Calculated properties

r2SCAN meta-GGA run on tetragonal Sc6MgZr (No. 123) finished: hydrostatic bulk modulus = 53.2 GPa
r2SCAN meta-GGA run on orthorhombic CaGeN2 (No. 33) finished: hydrostatic bulk modulus = 80.4 GPa
r2SCAN meta-GGA run on cubic Ba2BiZnO6 (No. 225) finished: hydrostatic bulk modulus = 110 GPa
r2SCAN+rVV10 run on monoclinic BaLaBi2S6 (No. 14) finished: hydrostatic bulk modulus = 53.5 GPa
r2SCAN meta-GGA run on hexagonal Ca5(AsO4)3(O2) (No. 176) finished: hydrostatic bulk modulus = 67.7 GPa